{"compound": "scandium niobium nitride (ScNbN2)", "space_group": "P3m1", "method": "PET-OMAD-S (machine-learned potential)", "cell volume (Z = 4) [Å³]": 171.8}
{"compound": "TaSi", "space_group": "Cmmm", "method": "optB88-vdW", "unit cell volume [Å³]": 63.65, "number of atoms in the cell": 4}
{"compound": "intermetallic LaPdSn", "space_group": "P6_3/mmc", "method": "DFT-r2SCAN", "unit cell volume [Å³]": 155.1, "number of atoms in the cell": 6}
{"compound": "tin vanadium germanide (SnV3Ge4)", "space_group": "P-43m", "method": "DFT-PBEsol", "unit cell volume (8 atoms) [Å³]": 188.9}
{"compound": "TiWSe2Te2", "space_group": "P-6m2", "method": "r2SCAN+rVV10", "unit cell volume (6 atoms) [Å³]": 142.7, "volume per atom [Å³]": 23.79}
{"compound": "LiInNCl", "space_group": "R3m", "method": "PBE+D3(BJ)", "unit cell volume (hexagonal axes) [Å³]": 185.0, "number of atoms in the cell": 12, "volume per atom [Å³]": 15.41}
{"compound": "Ga4AsP3", "space_group": "P-43m", "method": "DFT (LDA)", "unit cell volume [Å³]": 164.8, "number of formula units Z": 1}
{"compound": "CsB2NbO6", "space_group": "R-3m", "method": "DFT-r2SCAN", "unit-cell volume (hexagonal axes) [Å³]": 429.0, "number of atoms in the cell": 30}
{"compound": "BaPdNiZn", "space_group": "R3m", "method": "DFT-r2SCAN", "volume of the unit cell (hexagonal axes, 12 atoms) [Å³]": 267.8, "volume per atom [Å³]": 22.32}
{"compound": "Pd3CoAg2", "space_group": "P4/mmm", "method": "DFT-PBEsol", "unit cell volume (6 atoms) [Å³]": 87.59}
{"compound": "V2MoCr", "space_group": "F-43m", "method": "DFT (LDA)", "cell volume [Å³]": 203.1, "number of formula units Z": 4}
{"compound": "MgSiAs2 (magnesium silicon arsenide)", "space_group": "Pna2_1", "method": "DFT-r2SCAN", "unit cell volume (16 atoms) [Å³]": 376.0}
{"compound": "Ta4Ni3S16", "space_group": "C2/m", "method": "r2SCAN+rVV10", "cell volume (Z = 2) [Å³]": 859.7}
{"compound": "zirconium vanadium oxide (ZrV2O4)", "space_group": "Imma", "method": "DFT-HSE06", "volume of the conventional unit cell (Z = 4) [Å³]": 293.2}
{"compound": "kagome CsTi3Bi5", "method": "BEEF-vdW", "unit-cell volume [Å³]": 297.6, "number of atoms in the cell": 9}
{"compound": "intermetallic PtRh3Al4", "space_group": "Im-3m", "method": "DFT-r2SCAN", "unit cell volume [Å³]": 216.2, "number of atoms in the cell": 16}
{"compound": "gallium aluminum antimonide (Ga3Al2Sb5)", "space_group": "Cm", "method": "PET-OMAD-S (machine-learned potential)", "cell volume [Å³]": 575.3, "number of formula units Z": 2, "volume per atom [Å³]": 28.76}
{"compound": "titanium tin selenide (Ti2SnSe6)", "space_group": "P-3m1", "method": "HSE06+D3(BJ)", "unit cell volume (9 atoms) [Å³]": 197.0}
{"compound": "Rb3CoF6 (rubidium hexafluorocobaltate(III))", "space_group": "Immm", "method": "r2SCAN+U", "unit cell volume (Z = 2) [Å³]": 370.2}
{"compound": "intermetallic NiAu8", "space_group": "I4/mmm", "method": "DFT-PBEsol", "cell volume V [Å³]": 293.3, "number of atoms in the cell": 18, "volume per atom [Å³]": 16.30}
{"compound": "WSiC2", "space_group": "P3m1", "method": "DFT-r2SCAN", "cell volume (8 atoms) [Å³]": 92.09}
{"compound": "intermetallic WPt6Cu5", "space_group": "Cmmm", "method": "DFT-r2SCAN", "volume of the conventional unit cell [Å³]": 332.6, "number of formula units Z": 2}
{"compound": "ScGa2BN4", "space_group": "Pm", "method": "DFT-PBE", "cell volume (Z = 1) [Å³]": 87.18}
{"compound": "Sc2In2GaN5", "space_group": "Imm2", "method": "DFT (LDA)", "unit cell volume (20 atoms) [Å³]": 224.7, "volume per atom [Å³]": 11.23}
{"compound": "intermetallic Sc2NiAg", "space_group": "Fm-3m", "method": "OFR2", "volume of the unit cell [Å³]": 279.5, "number of formula units Z": 4, "volume per atom [Å³]": 17.47}
{"compound": "W3TaGeSi7", "space_group": "Cm", "method": "DFT-r2SCAN", "cell volume V (Z = 2) [Å³]": 333.2}
{"compound": "Pt6AgAu", "space_group": "P4/mmm", "method": "r2SCAN-L", "unit cell volume (Z = 1) [Å³]": 129.0, "volume per atom [Å³]": 16.12}
{"compound": "lead tin titanium oxide (Pb2SnTiO6)", "space_group": "Fm-3m", "method": "DFT (LDA)", "unit-cell volume (40 atoms) [Å³]": 495.1, "volume per atom [Å³]": 12.38}
{"compound": "calcium indium silicide (Ca8In2Si)", "space_group": "Immm", "method": "DFT-r2SCAN", "unit cell volume [Å³]": 693.9, "number of atoms in the cell": 22, "volume per atom [Å³]": 31.54}
{"compound": "zirconium iron nitride (Zr3FeN)", "space_group": "Cmcm", "method": "PET-OMat-S (machine-learned potential)", "cell volume V [Å³]": 323.0, "number of atoms in the cell": 20, "volume per atom [Å³]": 16.15}
{"compound": "Ca2HfSnO6", "space_group": "Amm2", "method": "SevenNet-0 (machine-learned potential)", "volume of the unit cell (Z = 2) [Å³]": 277.6}
{"compound": "Pt2GeSi", "space_group": "Pmn2_1", "method": "DFT-PBEsol", "unit cell volume [Å³]": 124.5, "number of formula units Z": 2}